First-principles data

We ran r2SCAN+rVV10 on Sn2OBr2 (C2/m) and found that its distance between the nearest tin and oxygen atoms is 2.05 Å and its distance between the nearest tin and bromine atoms is 2.95 Å.
We ran r²SCAN on La2Rh3InGe4 (P-4m2) and found that its distance between the nearest rhodium and germanium atoms is 2.43 Å, its distance between the nearest indium and germanium atoms is 2.70 Å and its distance between the nearest lanthanum and germanium atoms is 3.28 Å.
We ran r²SCAN on orthorhombic Ag4SrGe2 (Cmmm) and found that its shortest Ge–Ge distance is 2.49 Å, its distance between the nearest silver and germanium atoms is 2.64 Å and its distance between the nearest strontium and germanium atoms is 3.38 Å.
We ran r²SCAN on Hf2CoCu (Fm-3m) and found that its distance between the nearest hafnium and cobalt atoms is 2.77 Å and its distance between the nearest hafnium and copper atoms is 2.77 Å.
When KIrPtGe2 (I-4m2) is calculated with r²SCAN, the distance between the nearest iridium and germanium atoms is 2.47 Å, the distance between the nearest platinum and germanium atoms is 2.47 Å and the distance between the nearest potassium and germanium atoms is 3.49 Å.
When BaGaIO6 (P312) is calculated with r²SCAN, the distance between the nearest iodine and oxygen atoms is 1.89 Å, the distance between the nearest gallium and oxygen atoms is 1.99 Å and the distance between the nearest barium and oxygen atoms is 2.69 Å.
We ran r2SCAN+rVV10 on β-HgI2O6 and found that its distance between the nearest iodine and oxygen atoms is 1.81 Å and its distance between the nearest mercury and oxygen atoms is 2.22 Å.
We ran r²SCAN on triclinic AmBiCaBaO6 (P-1) and found that its distance between the nearest americium and oxygen atoms is 2.10 Å, its distance between the nearest bismuth and oxygen atoms is 2.27 Å, its distance between the nearest calcium and oxygen atoms is 2.34 Å and its distance between the nearest barium and oxygen atoms is 2.65 Å.